{"formula": "ZnCaSbF", "sg": "P4/nmm", "xc": "PET-OMAD-S (machine-learned potential)", "lowest optical-branch frequency at the BZ center (negative for an imaginary mode) [1/cm]": 66.12}
{"formula": "Fr2Ta3O5Cl7", "sg": "Amm2", "case": "no spin", "xc": "rev-vdW-DF2", "D_calc [g/cm3]": 5.33}
{"formula": "Zn4SI6", "sg": "F-43m", "xc": "r²SCAN+rVV10", "ΔH_f [eV/atom]": -0.7}
{"formula": "BeHCl", "sg": "Cmc2_1", "xc": "r²SCAN+rVV10", "magnetization M [μB/atom]": 0.0}
{"formula": "EuMnSbF", "sg": "P4/nmm", "xc": "r²SCAN+rVV10", "maximum atomic magnetic moment μ_max [μB]": 6.71, "magnetization [T]": 0.00, "ferromagnetic stabilization energy relative to the lowest competing magnetic order [meV per magnetic atom]": -165}
{"formula": "Mn4Ba2As2Te3", "sg": "I4/mmm", "xc": "r²SCAN+rVV10", "maximum atomic magnetic moment μ_max [μB]": 3.99, "magnetization [T]": 0.00, "ferromagnetic stabilization energy relative to the lowest competing magnetic order [meV per magnetic atom]": -428}
{"formula": "In4PSb3", "sg": "P-4m2", "case": "neutral Sb-on-In antisite (next to 2 P and 2 Sb), 32-atom cell", "xc": "LDA", "calculated HOMO-LUMO gap [eV]": 0.000}
{"formula": "Pt2STe3", "sg": "P3m1", "xc": "r²SCAN+rVV10", "remark": "doubtful: it includes the strain energy of another functional's geometry", "ΔH_f [eV/atom]": -0.4}
{"formula": "NaNbO4H2", "sg": "Pc", "xc": "PBEsol", "V/N [Å3/atom]": 10}
{"formula": "ordered BiBr1.5Cl1.5", "sg": "P312", "xc": "r²SCAN+rVV10", "calculated band-gap energy [eV]": 3.0}
{"formula": "PtHfSe3Te", "sg": "P3m1", "case": "Zr substitutional on Hf, sublattice concentration 1/4", "xc": "PET-OMat-S (machine-learned potential)", "remark": "doubtful: it includes the strain energy of another functional's geometry", "substitution energy [eV]": -0.1}
{"formula": "AgCl", "sg": "Pm-3m", "experimental value": "AgCl (phase not stated): band gap = 3.2 eV (50 K)", "xc": "HSE06", "calculated band-gap energy [eV]": 2.0}